DFT results

At the DFT-r2SCAN level, Vac_O^0 in Ba4Zr3O10 in I4/mmm shows an E_f(VX) for the most electronegative element X of 6.66 eV and a total magnetic moment change ΔM upon vacancy formation of 0.00 Bohr magnetons.